Computed values

- hexagonal CaCu4Al6 in P-6m2: r2SCAN energy above the hull (EAH) 21 meV/atom, cohesive energy 3.86 eV per atom, total DOS at the Fermi energy 0.27 per eV per atom, Sommerfeld parameter γ from the bare DOS at E_F 6.9 mJ/(mol K²), density ρ 4.44 g/cm3
- tetragonal CrIr2Rh(100) surface in I4/mmm, 3.8 Å film: PBEsol+DMFT Sommerfeld parameter γ 16.808 mJ/(mol K²)
- trigonal Sc3CuGa2 in P-3m1: r2SCAN energy above the hull (EAH) 32 meV/atom, cohesive energy 4.15 eV per atom, total DOS at the Fermi energy 0.56 per eV per atom, Sommerfeld parameter γ from the bare DOS at E_F 7.98 mJ/(mol K²), density ρ 5.15 g/cm3
- monoclinic SrSnO in C2/m: PET-MAD, harmonic, at constant volume, on a structure that the potential relaxed and DFT didn't harmonic vibrational heat capacity at T = 298 K using a machine-learning force field (MLFF) 68.7 J/(mol K)
- orthorhombic Sc6RuZn5 in Cmmm: r2SCAN energy above the hull (EAH) 0.0 meV/atom, cohesive energy 3.62 eV per atom, total DOS at the Fermi energy 0.65 per eV per atom, Sommerfeld parameter γ from the bare DOS at E_F 18.4 mJ/(mol K²), density ρ 5.34 g/cm3
- monoclinic Na4(O2)3 in Cc: r2SCAN energy above the hull (EAH) 5 meV/atom, cohesive energy 3.12 eV per atom, total DOS at the Fermi energy 0.21 per eV per atom, Sommerfeld parameter γ from the bare DOS at E_F 5.0 mJ/(mol K²), density ρ 2.65 g/cm3
- CrB-type YSi in Cmcm: PET-OMAD-S (machine-learned potential) softest optical mode frequency at q = 0 (negative if unstable) 148.4 cm^-1, isotropically averaged linear thermal expansion coefficient (TEC) at 300 K 9.062 ppm/°C, mode-averaged Grüneisen parameter at T = 300 K 1.337, constant-pressure heat capacity at 300 K 45.96 J/(mol K), S_298.15 56.14 J/(mol K)
- monoclinic BaPd2In2 in P21/m: r²SCAN+rVV10, harmonic ω_upper/ω_lower of the lowest phonon gap (r2SCAN, 1 if none) 1, zero-point vibrational energy (ZPVE) from the r2SCAN meta-GGA 18.9 meV/atom, DFT (r2SCAN) vibrational entropy at T = 298 K 229.0 J/(mol K)
- rhombohedral Ti4Au4N3 in R-3m: r²SCAN, harmonic ω_upper/ω_lower of the lowest phonon gap (r2SCAN, 1 if none) 1.31, zero-point vibrational energy (ZPVE) from the r2SCAN meta-GGA 50.9 meV/atom, DFT (r2SCAN) vibrational entropy at T = 298 K 314 J/(mol K)
- orthorhombic TaNiP in Pnma: PBEsol+DMFT Sommerfeld parameter γ 0.882 mJ/(mol K²)
- orthorhombic NaLi4F5 in Cmc21: r²SCAN, harmonic, at constant volume harmonic heat capacity at 298 K by r2SCAN 198 J/(mol K)
- tetragonal NiB in I41/amd: r2SCAN energy above the hull (EAH) 20 meV/atom, cohesive energy 5.65 eV per atom, total DOS at the Fermi energy 0.62 per eV per atom, Sommerfeld parameter γ from the bare DOS at E_F 2.92 mJ/(mol K²), density ρ 7.30 g/cm3 [lab value: NiB (CrB type, Cmcm): density = 7.13 g/cm³]
- orthorhombic Sr3MgZn3 in Imm2: a learned potential, harmonic, on a structure that the potential relaxed and DFT didn't upper-to-lower edge frequency ratio of the lowest phonon band gap (machine-learning potential, 1 if no gap) 1.1, vibrational zero-point energy calculated with a machine learning force field 18.8 meV/atom, vibrational contribution to the entropy at T = 298 K (ML potential) 319.9 J/(mol K)
- orthorhombic La4PdAu3 in Pmm2: r2SCAN energy above the hull (EAH) 4 meV/atom, cohesive energy 4.64 eV per atom, total DOS at the Fermi energy 0.81 per eV per atom, Sommerfeld parameter γ from the bare DOS at E_F 15.28 mJ/(mol K²), density ρ 9.56 g/cm3, ΔH_f (incl. SOC) -0.905 eV per atom
- Ba6SrMg2 in C2/m: r2SCAN energy above the hull (EAH) 39 meV/atom, cohesive energy 1.95 eV per atom, total DOS at the Fermi energy 0.78 per eV per atom, Sommerfeld parameter γ from the bare DOS at E_F 16.47 mJ/(mol K²), density ρ 3.28 g/cm3
- Ti3Rh2Pt2 in C2/m: r2SCAN energy above the hull (EAH) 34 meV/atom, cohesive energy 6.08 eV per atom, total DOS at the Fermi energy 0.72 per eV per atom, Sommerfeld parameter γ from the bare DOS at E_F 11.97 mJ/(mol K²), density ρ 11.66 g/cm3, ΔH_f (incl. SOC) -0.890 eV per atom
- tetragonal LaRh2SiP in I4mm: PBEsol+DMFT Sommerfeld parameter γ 8.225 mJ/(mol K²)
- Cd4ZnTe5 in R3m: r²SCAN+rVV10, harmonic max. phonon freq. (r2SCAN) 189 cm^-1, DFT (r2SCAN) vibrational entropy at T = 298 K 469 J/(mol K), largest imaginary phonon frequency (r2SCAN, given as negative, 0 if none) 0 cm^-1, Te phonon band center from r2SCAN 108 cm^-1, average force constant of the Te atoms from the r2SCAN meta-GGA 106 N/m
- tetragonal LaCoPdSb2(110) surface in P4/nmm, 6.8 Å film: PBEsol+DMFT Sommerfeld parameter γ 13.210 mJ/(mol K²)
- BaAg2S2 in P-3m1: PBEsol S_298.15 207.80 J/(mol K)
- Y2Mo2O7 pyrochlore: PBEsol+DMFT Sommerfeld parameter γ 138.1 mJ/(mol K²)
- cubic AgSnSb in F-43m: PBEsol softest optical mode frequency at q = 0 (negative if unstable) 77.15 cm^-1, isotropically averaged linear thermal expansion coefficient (TEC) at 300 K 17.76 ppm/°C, mode-averaged Grüneisen parameter at T = 300 K 2.266, constant-pressure heat capacity at 300 K 76.23 J/(mol K), S_298.15 148.08 J/(mol K)
- W2CrMn3 in R-3m: PBEsol+DMFT Sommerfeld parameter γ 35.022 mJ/(mol K²)
- B1 LuN: r2SCAN heat capacity at constant volume (50 K) 8.8 J/(mol K), heat capacity at constant volume (100 K) 20.2 J/(mol K), heat capacity at constant volume (200 K) 34.4 J/(mol K), heat capacity at constant volume (298 K) 41.2 J/(mol K), heat capacity at constant volume (600 K) 47.4 J/(mol K), heat capacity at constant volume (1000 K) 49.0 J/(mol K)